Task: estimate the r2SCAN+rVV10 result for AuGeAsTe (R3m).
Answer: volume of the unit cell (hexagonal axes) 324.2 Å³ and number of formula units Z 3

Q: What does PBEsol+U give for AlInZnO4 (R3m)?
A: The unit cell volume (hexagonal axes) is 235.8 Å³, the number of formula units Z is 3 and the volume per atom is 11.23 Å³.

Task: estimate the r2SCAN+rVV10 result for Na5RbAs2 (P-3m1).
Answer: volume of the unit cell (16 atoms) 441.1 Å³

Q: What does PBEsol give for Zn6MgTe7 (R3m)?
A: The cell volume V (hexagonal axes, Z = 3) is 1203 Å³.

Q: What does HSE06 give for Pb6S5Se (C2/m)?
A: The unit-cell volume (24 atoms) is 648.6 Å³ and the volume per atom is 27.02 Å³.

Task: estimate the r²SCAN result for Pt2GeSi (Pmma).
Answer: unit-cell volume 122.3 Å³ and number of formula units Z 2

Task: estimate the r²SCAN result for α-Na2B4O7.
Answer: volume of the conventional unit cell 586.6 Å³ and number of formula units Z 4

Q: What does MACE-MPA-0 (machine-learned potential) give for MnMo2Re (F-43m) (remark: not the ground state)?
A: The cell volume V (16 atoms) is 234.4 Å³ and the volume per atom is 14.65 Å³.

Task: estimate the PBE result for δ-MoN (P6_3mc).
Answer: cell volume V (Z = 8) 162.1 Å³

Q: What does PBEsol give for Y3Zn2CdIn6 (C2/m)?
A: The unit cell volume (Z = 2) is 532.4 Å³.

Q: What does r2SCAN+rVV10 give for Zr2La2O5Te2 (I4/mmm)?
A: The unit cell volume is 451.7 Å³ and the number of atoms in the cell is 22.

Q: What does PBEsol give for Cs2GeSnCl6 (P4/mmm)?
A: The volume of the conventional unit cell is 312.5 Å³, the number of formula units Z is 1 and the volume per atom is 31.25 Å³.

Task: estimate the MS2 result for Ag (Im-3m).
Answer: unit cell volume (2 atoms) 33.83 Å³

Q: What does PBEsol give for MoNb (Imm2)?
A: The unit-cell volume (Z = 8) is 260.2 Å³.

Q: What does HSE12s give for NiSi2 (Fm-3m)?
A: The unit-cell volume is 154.9 Å³, the number of atoms in the cell is 12 and the volume per atom is 12.90 Å³.

Task: estimate the r²SCAN result for MnNbSb (P4/nmm).
Answer: unit cell volume 104.4 Å³ and number of atoms in the cell 6